First-principles data

KMg2BiSe [P2_1/c] was studied in r²SCAN+rVV10, where its shear modulus equals 17 GPa and its modulus of elasticity equals 43 GPa.
GaGeSe [R-3m] was studied in r²SCAN+D4, where its shear modulus equals 23 GPa and its modulus of elasticity equals 57 GPa.
Within r2SCAN, HfNiIrPt [Pmmm] is found to have a shear modulus of 127 GPa, a modulus of elasticity of 325 GPa, a Poisson coefficient of 0.28, a ρ_calc of 17.5 g/cm^3, a hydrostatic bulk modulus of 243 GPa and an A^U of 0.29.
Within r2SCAN, Cs2KGaOS2 [P2_1/c] is found to have a shear modulus of 11 GPa and a modulus of elasticity of 27 GPa.
Ca3GaN3 [P6_3/m] was studied in r2SCAN, where its shear modulus equals 57 GPa and its modulus of elasticity equals 140 GPa.
MgTi5N6 [C2/m] was studied in r2SCAN, where its shear modulus equals 201 GPa and its modulus of elasticity equals 485 GPa.
InSbS2 [R-3m] was studied in r²SCAN+rVV10, where its shear modulus equals 19.0 GPa, its modulus of elasticity equals 52.1 GPa, its Poisson coefficient equals 0.37, its ρ_calc equals 5.08 g/cm^3, its hydrostatic bulk modulus equals 63.0 GPa and its A^U equals 8.1.
Within r2SCAN, HgAs2O6 [P-31m] is found to have a shear modulus of 45 GPa and a modulus of elasticity of 122 GPa.
Within r2SCAN, TaNb2VIr4Ge4 [I-42m] is found to have a shear modulus of 82 GPa and a modulus of elasticity of 218 GPa.
Mg3Ga10As12 [P3m1] was studied in r2SCAN, where its shear modulus equals 40 GPa and its modulus of elasticity equals 101 GPa.
Sr6BiFe(BO3)6 [R-3] was studied in r²SCAN+U, where its shear modulus equals 44.2 GPa, its modulus of elasticity equals 113 GPa, its Poisson coefficient equals 0.28, its ρ_calc equals 4.73 g/cm^3, its hydrostatic bulk modulus equals 82.0 GPa and its A^U equals 0.23.
Na2UO4 [C2/m] was studied in r²SCAN+rVV10, where its shear modulus equals 21.4 GPa and its modulus of elasticity equals 58.5 GPa.
Within r2SCAN, Cu4TeSeS2 [I-4] is found to have a shear modulus of 13.5 GPa, a modulus of elasticity of 38.3 GPa, a Poisson coefficient of 0.42, a ρ_calc of 5.55 g/cm^3, a hydrostatic bulk modulus of 80.1 GPa and an A^U of 1.7.
BeGaBO4 [I-4] was studied in r2SCAN, where its shear modulus equals 99 GPa and its modulus of elasticity equals 249 GPa.
In3SbSe2 [I4/mmm] was studied in r²SCAN+rVV10, where its shear modulus equals 29 GPa and its modulus of elasticity equals 75 GPa.
Ba2IrGa3 [P6_3/mmc] was studied in r2SCAN, where its shear modulus equals 26.5 GPa, its modulus of elasticity equals 67.0 GPa, its Poisson coefficient equals 0.26, its ρ_calc equals 7.69 g/cm^3, its hydrostatic bulk modulus equals 41.7 GPa and its A^U equals 1.5.